Crystal, Symmetry, Functional, Result
Cs4InF5, I4, r2SCAN-L, volume of the conventional unit cell 508.4 Å³; number of atoms in the cell 20; volume per atom 25.42 Å³
titania, P42/nmc, revPBE, cell volume V (Z = 2) 63.83 Å³
CoNi5Al6, P2/m, MACE-MPA-0 (machine-learned potential), cell volume (12 atoms) 143.3 Å³; volume per atom 11.95 Å³
Ni3Fe, Fm-3m, MACE-MPA-0 (machine-learned potential), unit cell volume 179.8 Å³; number of formula units Z 4
Zr4Ti4CuAg3, Cm, r²SCAN, volume of the conventional unit cell (24 atoms) 449.3 Å³
LaBeGe2, Cmcm, r²SCAN, unit cell volume 310.7 Å³; number of atoms in the cell 16
Cd2ZnSSe2, Cm, r²SCAN, cell volume V 613.7 Å³; number of formula units Z 4
Hf2InN, P63/mmc, PBEsol, volume of the unit cell 131.3 Å³; number of atoms in the cell 8
BaMgS2O8, R-3, PBEsol, "volume of the unit cell (hexagonal axes, 36 atoms) 453.2 Å³"
CaIr2Ga2, Fddd, r²SCAN, unit cell volume 772.4 Å³; number of atoms in the cell 40
InAl2PAs2, I-4m2, PBEsol, conventional cell volume 283.1 Å³; number of formula units Z 2
Ag3BiSe4, P-43m, PBEsol, unit cell volume 218.6 Å³; number of atoms in the cell 8
Sr2Mg3CdIn2Sn2, C2, PET-OMAD-S (machine-learned potential), cell volume 540.3 Å³; number of formula units Z 2
CsHgI, P-3m1, r2SCAN+rVV10, unit cell volume (6 atoms) 285.8 Å³
ScTaPbGe3, C2, PET-OMAD-S (machine-learned potential), unit-cell volume (12 atoms) 221.2 Å³; volume per atom 18.43 Å³
Fe5CoSi2, P-4m2, r²SCAN, volume of the conventional unit cell 88.08 Å³; number of formula units Z 1